First-principles data

According to DFT (r2SCAN), caesium platinide (Cs2Pt) [Pnma, no. 62] has a cell volume (Z = 4) of 478.3 Å³.

According to SevenNet-0 (machine-learned potential), cadmium tin diphosphide (CdSnP2) [Pmn2_1, no. 31] has a unit cell volume of 212.9 Å³ and a number of atoms in the cell of 8.

At the PET-OMat-S (machine-learned potential) level, PdCo2 [P-3m1] shows a volume of the conventional unit cell of 37.68 Å³ and a number of formula units Z of 1.

At the DFT (r2SCAN) level, AcPdSn [Pnma, no. 62] shows a unit cell volume of 317.0 Å³ and a number of formula units Z of 4.

According to DFT (r2SCAN), Ca4Al2Ge2AsP [Pm, no. 6] has a unit cell volume of 242.2 Å³ and a number of formula units Z of 1.

According to DFT (r2SCAN), L21 Cu2TiAl has a cell volume (Z = 4) of 213.9 Å³.

According to DFT-PBE, Mg2Ir [I4/mmm, no. 139] has a cell volume of 101.6 Å³ and a number of formula units Z of 2.

According to DFT-PBEsol, CuAgV2O6 [R3] has a unit cell volume (hexagonal axes, Z = 3) of 318.4 Å³ and a volume per atom of 10.61 Å³.